First-principles data

Task: estimate the PBEsol, harmonic result for beryllium aluminate in R32.
Answer: lowest non-acoustic phonon frequency at Γ using the PBEsol functional (negative values denote imaginary modes) 135 cm-1, highest Γ-point phonon frequency without LO-TO splitting (PBEsol) 1044 cm-1, lowest cell-doubling zone-boundary phonon frequency from PBEsol (imaginary frequencies given as negative) 50 cm-1, GGA-PBEsol frequency of the leading phonon instability (negative, 0 if absent) 0 cm-1, maximum lattice vibrational frequency at the PBEsol level 1134 cm-1 and mean vibrational frequency calculated with the PBEsol functional 515 cm-1

Task: estimate the PBEsol, harmonic result for Li2CuBSb2 in P-4m2 (element: Sb).
Answer: lowest non-acoustic phonon frequency at Γ using the PBEsol functional (negative values denote imaginary modes) 91 cm-1, highest Γ-point phonon frequency without LO-TO splitting (PBEsol) 423 cm-1, lowest cell-doubling zone-boundary phonon frequency from PBEsol (imaginary frequencies given as negative) 52 cm-1, GGA-PBEsol frequency of the leading phonon instability (negative, 0 if absent) 0 cm-1, maximum lattice vibrational frequency at the PBEsol level 434 cm-1 and mean vibrational frequency calculated with the PBEsol functional 240 cm-1

Task: estimate the PBEsol, harmonic result for ThMgGe in I4/mmm.
Answer: lowest non-acoustic phonon frequency at Γ using the PBEsol functional (negative values denote imaginary modes) 73 cm-1, highest Γ-point phonon frequency without LO-TO splitting (PBEsol) 278 cm-1, lowest cell-doubling zone-boundary phonon frequency from PBEsol (imaginary frequencies given as negative) 47 cm-1, GGA-PBEsol frequency of the leading phonon instability (negative, 0 if absent) 0 cm-1, maximum lattice vibrational frequency at the PBEsol level 302 cm-1 and mean vibrational frequency calculated with the PBEsol functional 152 cm-1

Q: What does PBEsol, harmonic give for Ca3AuN in Pm-3m (at: M)?
A: The lowest non-acoustic phonon frequency at Γ using the PBEsol functional (negative values denote imaginary modes) is 70 cm-1, the highest Γ-point phonon frequency without LO-TO splitting (PBEsol) is 325 cm-1, the lowest cell-doubling zone-boundary phonon frequency from PBEsol (imaginary frequencies given as negative) is -38 cm-1, the GGA-PBEsol frequency of the leading phonon instability (negative, 0 if absent) is -38 cm-1, the maximum lattice vibrational frequency at the PBEsol level is 411 cm-1 and the octahedral rotation mode frequency in PBEsol (negative values denote imaginary frequencies) is -38 cm-1.

Task: estimate the PBEsol, harmonic result for BaPt3ZnSi4 in Cmcm (element: Ba).
Answer: lowest non-acoustic phonon frequency at Γ using the PBEsol functional (negative values denote imaginary modes) -36 cm-1, highest Γ-point phonon frequency without LO-TO splitting (PBEsol) 474 cm-1, lowest cell-doubling zone-boundary phonon frequency from PBEsol (imaginary frequencies given as negative) -65 cm-1, GGA-PBEsol frequency of the leading phonon instability (negative, 0 if absent) -65 cm-1 and maximum lattice vibrational frequency at the PBEsol level 474 cm-1

Q: What does PBEsol, harmonic give for CsOH·2H2O in P4mm?
A: The lowest non-acoustic phonon frequency at Γ using the PBEsol functional (negative values denote imaginary modes) is 84 cm-1, the highest Γ-point phonon frequency without LO-TO splitting (PBEsol) is 3697 cm-1, the lowest cell-doubling zone-boundary phonon frequency from PBEsol (imaginary frequencies given as negative) is 40 cm-1, the GGA-PBEsol frequency of the leading phonon instability (negative, 0 if absent) is 0 cm-1, the maximum lattice vibrational frequency at the PBEsol level is 3698 cm-1 and the mean vibrational frequency calculated with the PBEsol functional is 1010 cm-1.

Task: estimate the PBEsol, harmonic result for Sr2Ti2O5 in P4/mmm.
Answer: lowest non-acoustic phonon frequency at Γ using the PBEsol functional (negative values denote imaginary modes) 96 cm-1, highest Γ-point phonon frequency without LO-TO splitting (PBEsol) 714 cm-1, lowest cell-doubling zone-boundary phonon frequency from PBEsol (imaginary frequencies given as negative) 77 cm-1, GGA-PBEsol frequency of the leading phonon instability (negative, 0 if absent) 0 cm-1, maximum lattice vibrational frequency at the PBEsol level 777 cm-1 and mean vibrational frequency calculated with the PBEsol functional 300 cm-1

Task: estimate the PBEsol, harmonic result for Tl4V2O7 in P-3m1.
Answer: lowest non-acoustic phonon frequency at Γ using the PBEsol functional (negative values denote imaginary modes) 27 cm-1, highest Γ-point phonon frequency without LO-TO splitting (PBEsol) 883 cm-1, lowest cell-doubling zone-boundary phonon frequency from PBEsol (imaginary frequencies given as negative) 13 cm-1, GGA-PBEsol frequency of the leading phonon instability (negative, 0 if absent) 0 cm-1, maximum lattice vibrational frequency at the PBEsol level 893 cm-1 and mean vibrational frequency calculated with the PBEsol functional 276 cm-1

Task: estimate the PBEsol, harmonic result for SrRhGa in P4/nmm.
Answer: lowest non-acoustic phonon frequency at Γ using the PBEsol functional (negative values denote imaginary modes) 93 cm-1, highest Γ-point phonon frequency without LO-TO splitting (PBEsol) 233 cm-1, lowest cell-doubling zone-boundary phonon frequency from PBEsol (imaginary frequencies given as negative) 32 cm-1, GGA-PBEsol frequency of the leading phonon instability (negative, 0 if absent) 0 cm-1, maximum lattice vibrational frequency at the PBEsol level 233 cm-1 and mean vibrational frequency calculated with the PBEsol functional 138 cm-1

Q: What does PBEsol, harmonic give for LiAl2SbO6 in R3?
A: The lowest non-acoustic phonon frequency at Γ using the PBEsol functional (negative values denote imaginary modes) is 219 cm-1, the highest Γ-point phonon frequency without LO-TO splitting (PBEsol) is 735 cm-1, the lowest cell-doubling zone-boundary phonon frequency from PBEsol (imaginary frequencies given as negative) is 136 cm-1, the GGA-PBEsol frequency of the leading phonon instability (negative, 0 if absent) is 0 cm-1, the maximum lattice vibrational frequency at the PBEsol level is 810 cm-1 and the mean vibrational frequency calculated with the PBEsol functional is 438 cm-1.

Q: What does PBEsol, harmonic give for MgIr2Al in Fm-3m (element: Ir)?
A: The lowest non-acoustic phonon frequency at Γ using the PBEsol functional (negative values denote imaginary modes) is 150 cm-1, the highest Γ-point phonon frequency without LO-TO splitting (PBEsol) is 367 cm-1, the lowest cell-doubling zone-boundary phonon frequency from PBEsol (imaginary frequencies given as negative) is 97 cm-1, the GGA-PBEsol frequency of the leading phonon instability (negative, 0 if absent) is 0 cm-1, the maximum lattice vibrational frequency at the PBEsol level is 397 cm-1 and the mean vibrational frequency calculated with the PBEsol functional is 225 cm-1.

Task: estimate the PBEsol, harmonic result for SrMg5Sn3 in P4/mmm (element: Sr).
Answer: lowest non-acoustic phonon frequency at Γ using the PBEsol functional (negative values denote imaginary modes) 59 cm-1, highest Γ-point phonon frequency without LO-TO splitting (PBEsol) 261 cm-1, lowest cell-doubling zone-boundary phonon frequency from PBEsol (imaginary frequencies given as negative) 25 cm-1, GGA-PBEsol frequency of the leading phonon instability (negative, 0 if absent) 0 cm-1, maximum lattice vibrational frequency at the PBEsol level 286 cm-1 and mean vibrational frequency calculated with the PBEsol functional 138 cm-1

Q: What does PBEsol, harmonic give for LuCuO2 in R-3m (element: Cu)?
A: The lowest non-acoustic phonon frequency at Γ using the PBEsol functional (negative values denote imaginary modes) is 110 cm-1, the highest Γ-point phonon frequency without LO-TO splitting (PBEsol) is 684 cm-1, the lowest cell-doubling zone-boundary phonon frequency from PBEsol (imaginary frequencies given as negative) is 27 cm-1, the GGA-PBEsol frequency of the leading phonon instability (negative, 0 if absent) is 0 cm-1, the maximum lattice vibrational frequency at the PBEsol level is 737 cm-1 and the mean vibrational frequency calculated with the PBEsol functional is 292 cm-1.